Calculated properties

With r2SCAN shifted to the HSE06 gap, we obtain for CsF₅ in P6₃/mmc a direct absorption onset at α = 10 μm⁻¹ of 5.07 eV, a coefficient of direct absorption for 589 nm light of 0.00 per μm and an ideal solar conversion efficiency of a 0.5 micron thick PV cell without phonon-assisted absorption of 0.0 %. With r2SCAN shifted to the HSE06 gap, we obtain for AST zeolite SiO2 in Fm-3m a direct absorption onset at α = 10 μm⁻¹ of 9.45 eV, a coefficient of direct absorption for 589 nm light of 0.00 per μm and an ideal solar conversion efficiency of a 0.5 micron thick PV cell without phonon-assisted absorption of 0.0 %. Calculations on Ba3GeO5 in P-43m with r2SCAN shifted to the HSE06 gap yield a direct absorption onset at α = 10 μm⁻¹ of 6.05 eV, a coefficient of direct absorption for 589 nm light of 0.00 per μm and an ideal solar conversion efficiency of a 0.5 micron thick PV cell without phonon-assisted absorption of 0.0 %. With r2SCAN+rVV10 shifted to the HSE06 gap, we obtain for Ce₂SnAt₂ in R3̄m a direct absorption onset at α = 10 μm⁻¹ of 0.68 eV and a coefficient of direct absorption for 589 nm light of 21 per μm. Calculations on Y₃Al₅S₁₂ in Ia3̄d with r2SCAN shifted to the HSE06 gap yield a direct absorption onset at α = 10 μm⁻¹ of 4.00 eV, a coefficient of direct absorption for 589 nm light of 0.00 per μm and an ideal solar conversion efficiency of a 0.5 micron thick PV cell without phonon-assisted absorption of 1.3 %. With r2SCAN+U shifted to the HSE06 gap, we obtain for A-site-ordered spinel LiFeCr₄O₈ a direct absorption onset at α = 10 μm⁻¹ of 3.21 eV, a coefficient of direct absorption for 589 nm light of 0.00 per μm and an ideal solar conversion efficiency of a 0.5 micron thick PV cell without phonon-assisted absorption of 5.4 %. With r2SCAN+rVV10 shifted to the HSE06 gap, we obtain for Rb₂CuScBr₆ in Fm3̄m a direct absorption onset at α = 10 μm⁻¹ of 3.68 eV, a coefficient of direct absorption for 589 nm light of 0.00 per μm and an ideal solar conversion efficiency of a 0.5 micron thick PV cell without phonon-assisted absorption of 0.9 %. Calculations on Cs₂CaSnBr₆ in Fm3̄m with r2SCAN+rVV10 shifted to the HSE06 gap yield a direct absorption onset at α = 10 μm⁻¹ of 4.12 eV, a coefficient of direct absorption for 589 nm light of 0.00 per μm and an ideal solar conversion efficiency of a 0.5 micron thick PV cell without phonon-assisted absorption of 0.1 %.